DFT results

monoclinic CuGaOS (No. 14) was studied in HLE16, where its onset of strong absorption (10 per μm) equals 3.212 eV, its reflectance at 589 nm equals 15.31 %, its refractive index at 589 nm equals 2.279, its extinction coefficient at 589 nm equals 0.109, its refractive index at 193 nm equals 2.179 and its extinction coefficient at 193 nm equals 0.907. orthorhombic MgPb3Se2Te2 (No. 65) was studied in HSE, where its onset of strong absorption (10 per μm) equals 1.961 eV, its reflectance at 589 nm equals 47.90 %, its refractive index at 589 nm equals 5.360, its extinction coefficient at 589 nm equals 0.835, its refractive index at 193 nm equals 1.282 and its extinction coefficient at 193 nm equals 1.444. Within DSH, Ca3N2 (P63/mmc) is found to have an onset of strong absorption (10 per μm) of 3.218 eV, a reflectance at 589 nm of 16.29 %, a refractive index at 589 nm of 2.353, an extinction coefficient at 589 nm of 0.000, a refractive index at 193 nm of 1.234 and an extinction coefficient at 193 nm of 0.792. Within r²SCAN, double perovskite Sr2AlTaO6 (No. 225) (-1% uniaxial strain parallel to [110]) is found to have an onset of strong absorption (10 per μm) of 4.871 eV, a reflectance at 589 nm of 12.63 %, a refractive index at 589 nm of 2.103, an extinction coefficient at 589 nm of 0.000, a refractive index at 193 nm of 1.639 and an extinction coefficient at 193 nm of 0.842.